Formula & Space group & System & Functional & Maximum lattice strain upon complete lithium intercalation [%] & Average lithium insertion voltage [V] & Li insertion capacity [mAh/g] \\
\hline
tetragonal zircon BiO$_{4}$V & I4$_{1}$/amd & element: Li & r2SCAN & 2.4 & 1.49 & 81 \\